tetragonal KCu₂Te₂ (I4/mmm, #139)
functional: r2SCAN+rVV10
net moment: 0.0 μB/atom

trigonal CdIBr (P3̄m1, #164)
functional: r2SCAN+rVV10
net moment: 0.0 μB/atom

tetragonal Ti₅ON₄ (I4/mmm, #139)
functional: r2SCAN
net moment: 0.0 μB/atom

orthorhombic MgS₂ (Pnma, #62)
functional: r2SCAN
net moment: 0.0 μB/atom

cubic CsICl₂ (Pa3̄, #205)
functional: r2SCAN+rVV10
net moment: 0.0 μB/atom

monoclinic Cs₄MnS₄ (P2/m, #10)
functional: r2SCAN
net moment: 0.0 μB/atom

hexagonal HgTi₂Si₂N₅ (P6̄m2, #187)
functional: r2SCAN+rVV10
remark: the magnetic order is undecided
net moment: 0.0 μB/atom

rhombohedral Ni₃Ge(BO₃)₂(CO₃)₂ (R3̄, #148)
functional: r2SCAN
remark: the magnetic order is undecided
net moment: 0.1 μB/atom